DFT-r2SCAN gives NiCoMnZr in F-43m, no. 216 a total spin moment per formula unit of 6.01 μB.
N12-SX gives MoN2F4 in P-1 (remark: other calculations of this phase find no net moment) a total magnetic moment of 2.00 μB per formula unit.
DFT-r2SCAN predicts that MnFe5Ni2 in Pmmm (remark: another spin order may be lower) has a total spin moment of 19.21 μB/formula unit.
DFT-r2SCAN gives χ-Co3W a total spin moment of 0.00 μB/formula unit.
DFT-r2SCAN predicts that Ag2PdTi6 in I4/mmm, no. 139 has a magnetic moment per formula unit of 0.00 μB.
PBE0 gives Ca2(CN2)F2 in P21/m a magnetic moment per formula unit of 0.00 μB.
DFT-r2SCAN predicts that Cs2Ba4Si2O10 in I4/m, no. 87 has a total magnetic moment per formula unit of 0.00 μB.
DFT-r2SCAN predicts that AlFeMn in P63/mmc, no. 194 has a net magnetic moment of 5.95 μB per formula unit.